Simulation summary

| formula | space group | case | theory | result | experimental value |
|---|---|---|---|---|---|
| FeCuY2O6(010) | P21/c, No. 14 | top layer 2 O, then Y, from the bulk band edges | r2SCAN+U | surface ionization potential (IP) 6.02 eV | - |
| AlNb0.75Ta0.25O4 | C2/m | random alloy | r2SCAN | mixing energy 0.2 meV per atom; symmetric Margules parameter W 0.006 eV per shared site; density ρ 4.85 g/cm^3; V/V_Vegard − 1 0.0 % | - |
| As2Te3O11 | P-1, No. 2 | - | r2SCAN+rVV10 | C24 22.7 GPa; C25 -7.6 GPa; C26 -6.5 GPa; C34 8.9 GPa; C35 -12.0 GPa; C36 -7.6 GPa | - |
| Pd2Mg3Ba2 | C2/m, No. 12 | - | r2SCAN | theoretical band gap 0.00 eV | - |
| GaHf4Ge | I422, No. 97 | - | r2SCAN | volume 19.4 Å³/atom | - |
| AuInS2 | R-3m | - | r2SCAN | ΔH_f -0.54 eV atom⁻¹ | - |
| RhPSe | P21/c, No. 14 | - | HSE06 | theoretical band gap 0.94 eV | - |
| Ir8MnAs23 | Pm, No. 6 | - | r2SCAN | net spin moment 0.00 μB/atom | - |
| GaIrTiBe | F-43m, No. 216 | - | r2SCAN | theoretical band gap 0.85 eV | - |
| AlW4GeC2 | P-6m2, No. 187 | - | HSE06 | volume 13.2 Å³/atom | - |
| Ag3TbTe3 | R-3, No. 148 | - | r2SCAN+rVV10 | density ρ 7.58 g/cm^3; decomposition energy (negative if stable) 7 meV per atom | - |
| PrB2O4Cl | P-1, No. 2 | - | r2SCAN | C45 3.5 GPa; C46 1.7 GPa; C56 -7.7 GPa | - |
| Al4Au3ZrLa2 | P-4m2, No. 115 | - | r2SCAN | shear modulus μ 37.1 GPa; Young's modulus (Y) 98.5 GPa; transverse contraction ratio 0.33; density ρ 8.19 g/cm^3; bulk modulus −V(∂P/∂V) 95.2 GPa; universal anisotropy index A^U 0.04 | - |
| Ca2Si9B36C | Cm, No. 8 | - | r2SCAN | highest lattice vibrational frequency 1101 cm⁻¹; average phonon frequency 600 cm⁻¹; Debye temperature Θ_D based on the mean phonon frequency ⟨ω⟩ 1151 K; largest gap in the phonon spectrum 42 cm⁻¹; E_ZPE 111.6 meV per atom; gravimetric heat capacity at constant volume (298 K) 0.869 J g⁻¹ K⁻¹ | - |
| Sn2Ti3Zr3Ge | P-62m, No. 189 | - | PBEsol | electronic density of states near the Fermi level (within about 0.2 eV) 0.529 states/eV per atom; Hill shear modulus 67.74 GPa; Hill Young's modulus E_H 172.3 GPa; second-order elastic constant C11 217.8 GPa; second-order elastic constant C12 76.31 GPa; second-order elastic constant C13 97.60 GPa | - |
| GdCeO2Te | I4mm, No. 107 | - | r2SCAN | energy above the ground-state hull 7 meV per atom; cohesive energy per atom 6.38 eV atom⁻¹; density ρ 7.34 g/cm^3; formation enthalpy with spin-orbit coupling -3.190 eV atom⁻¹ | - |
| TiTlLi3S4 | P-43m, No. 215 | Ti antisite on the Li site (Ti_Li) | HSE06 | (+3/+2) defect level above the top of the valence band 0.11 eV; (+3/+2) defect level below the bottom of the conduction band 3.49 eV; (+2/+1) defect level above the top of the valence band 0.92 eV; (+2/+1) defect level below the bottom of the conduction band 2.69 eV; (+1/0) defect level above the top of the valence band 2.57 eV; (+1/0) defect level below the bottom of the conduction band 1.03 eV | - |
| weberite-type TaLa3O7 | - | - | r2SCAN | theoretical lowest direct bandgap including spin-orbit interaction 4.07 eV | band gap = 4.6 eV (orthorhombic weberite) |
| In4Ag6Ba | P-6, No. 174 | - | r2SCAN | imaginary part of the interband dielectric function at 0.5 eV 107; imaginary part of the interband dielectric function at 0.75 eV 61; imaginary part of the interband dielectric function at 1 eV 39; imaginary part of the interband dielectric function at 1.25 eV 28; imaginary part of the interband dielectric function at 1.5 eV 19; imaginary part of the interband dielectric function at 2 eV 10 | - |
| NaTiO5As | P21/c, No. 14 | - | r2SCAN | average electron effective mass 1.70 m₀ | - |
| Mn6BP | C2, No. 5 | - | r2SCAN | worst-axis resistivity scaling figure of merit ρ_0 × λ 65.4 ×10⁻¹⁶ Ω m² | - |
| Sr3Sb | Pnma | - | r2SCAN+rVV10 | theoretical band gap including spin-orbit coupling 0.00 eV | - |
| CdNaAs(001) | Pnma, No. 62 | 8.0 Å thick | r2SCAN | surface ionization potential (IP) 3.23 eV | - |
| AgYCaS3 | C2/m, No. 12 | - | DSH | theoretical band gap 2.13 eV | - |